| compound | symmetry | method | result |
|---|---|---|---|
| MnCo2 | P-3m1 | DFT (r2SCAN) | √⟨u²⟩ per Cartesian component for Mn at 298 K 0.065 angstrom; √⟨u²⟩ per Cartesian component for Co at 298 K 0.066 angstrom |
| monoclinic KInP2O7 | P21/c | DFT (r2SCAN) | √⟨u²⟩ per Cartesian component for K at 298 K 0.152 angstrom; √⟨u²⟩ per Cartesian component for In at 298 K 0.080 angstrom; √⟨u²⟩ per Cartesian component for P at 298 K 0.086 angstrom; √⟨u²⟩ per Cartesian component for O at 298 K 0.124 angstrom |
| orthorhombic Mg2CdTeSe2 | Cmc21 | r²SCAN+rVV10 | √⟨u²⟩ per Cartesian component for Mg at 298 K 0.132 angstrom; √⟨u²⟩ per Cartesian component for Cd at 298 K 0.145 angstrom; √⟨u²⟩ per Cartesian component for Te at 298 K 0.126 angstrom; √⟨u²⟩ per Cartesian component for Se at 298 K 0.121 angstrom |
| Sr2CeO4 | Pbam | DFT (r2SCAN) | √⟨u²⟩ per Cartesian component for Sr at 298 K 0.079 angstrom; √⟨u²⟩ per Cartesian component for Ce at 298 K 0.066 angstrom; √⟨u²⟩ per Cartesian component for O at 298 K 0.089 angstrom |
| rhombohedral InTe | R3m | r²SCAN+rVV10 | √⟨u²⟩ per Cartesian component for In at 298 K 0.137 angstrom; √⟨u²⟩ per Cartesian component for Te at 298 K 0.130 angstrom |
| orthorhombic NdCrS3 | Pnma | DFT (r2SCAN) | √⟨u²⟩ per Cartesian component for Nd at 298 K 0.078 angstrom; √⟨u²⟩ per Cartesian component for Cr at 298 K 0.072 angstrom; √⟨u²⟩ per Cartesian component for S at 298 K 0.077 angstrom |
| hexagonal La3AgSiS7 | P63 | DFT (r2SCAN) | √⟨u²⟩ per Cartesian component for Ag at 298 K 0.111 angstrom; √⟨u²⟩ per Cartesian component for La at 298 K 0.087 angstrom; √⟨u²⟩ per Cartesian component for Si at 298 K 0.084 angstrom; √⟨u²⟩ per Cartesian component for S at 298 K 0.093 angstrom |
| Na3FeS3 | P21/c | DFT (r2SCAN) | √⟨u²⟩ per Cartesian component for Na at 298 K 0.157 angstrom; √⟨u²⟩ per Cartesian component for Fe at 298 K 0.113 angstrom; √⟨u²⟩ per Cartesian component for S at 298 K 0.134 angstrom |
| orthorhombic Dy3GaO6 | Cmc21 | DFT (r2SCAN) | √⟨u²⟩ per Cartesian component for Dy at 298 K 0.063 angstrom; √⟨u²⟩ per Cartesian component for Ga at 298 K 0.066 angstrom; √⟨u²⟩ per Cartesian component for O at 298 K 0.075 angstrom |
| orthorhombic Zn(OH)F | Pnma | DFT (r2SCAN) | √⟨u²⟩ per Cartesian component for Zn at 298 K 0.091 angstrom; √⟨u²⟩ per Cartesian component for O at 298 K 0.094 angstrom; √⟨u²⟩ per Cartesian component for H at 298 K 0.161 angstrom; √⟨u²⟩ per Cartesian component for F at 298 K 0.104 angstrom |
| Li2BeSiO4 | C2221 | DFT (r2SCAN) | √⟨u²⟩ per Cartesian component for Li at 298 K 0.106 angstrom; √⟨u²⟩ per Cartesian component for Be at 298 K 0.074 angstrom; √⟨u²⟩ per Cartesian component for Si at 298 K 0.060 angstrom; √⟨u²⟩ per Cartesian component for O at 298 K 0.076 angstrom |
| monoclinic TlGaI4 | P21/c | r²SCAN+rVV10 | √⟨u²⟩ per Cartesian component for Tl at 298 K 0.238 angstrom; √⟨u²⟩ per Cartesian component for Ga at 298 K 0.180 angstrom; √⟨u²⟩ per Cartesian component for I at 298 K 0.207 angstrom |
| tetragonal LiEuPS4 | I41/acd | DFT (r2SCAN) | √⟨u²⟩ per Cartesian component for Li at 298 K 0.175 angstrom; √⟨u²⟩ per Cartesian component for Eu at 298 K 0.122 angstrom; √⟨u²⟩ per Cartesian component for P at 298 K 0.105 angstrom; √⟨u²⟩ per Cartesian component for S at 298 K 0.126 angstrom |
| tetragonal Li2HgBr4 | I-4 | r²SCAN+rVV10 | √⟨u²⟩ per Cartesian component for Li at 298 K 0.205 angstrom; √⟨u²⟩ per Cartesian component for Hg at 298 K 0.209 angstrom; √⟨u²⟩ per Cartesian component for Br at 298 K 0.188 angstrom |
| FeCo4Al5 | P4/mmm | DFT (r2SCAN) | √⟨u²⟩ per Cartesian component for Fe at 298 K 0.064 angstrom; √⟨u²⟩ per Cartesian component for Co at 298 K 0.058 angstrom; √⟨u²⟩ per Cartesian component for Al at 298 K 0.063 angstrom |
| cubic ErCu4Ag | F-43m | DFT (r2SCAN) | √⟨u²⟩ per Cartesian component for Er at 298 K 0.077 angstrom; √⟨u²⟩ per Cartesian component for Cu at 298 K 0.083 angstrom; √⟨u²⟩ per Cartesian component for Ag at 298 K 0.090 angstrom |